DFT results

Q: What does r2SCAN meta-GGA give for the (010) surface of Cu2MnSiS4 in Pmn21 (ending in 2 S over 2 Cu)?
A: The mean in-plane tensile surface stress is 0.2 N/m.

Q: What does r2SCAN meta-GGA give for Mn3Fe2Si3(10-11) in P6_3/mcm, #193 (terminated by Mn over FeSi)?
A: The mean in-plane tensile surface stress is 2.0 N/m.

Task: estimate the r2SCAN meta-GGA result for Ca3IrIn3Sn2(10-10) in P-62m, #189 (terminated by Ca over Sn).
Answer: mean in-plane tensile surface stress 1.2 N/m

Task: estimate the r2SCAN meta-GGA result for LiRuIn2(111) in Fm-3m, #225 (terminated by half a plane of Li over In).
Answer: mean in-plane tensile surface stress 1.8 N/m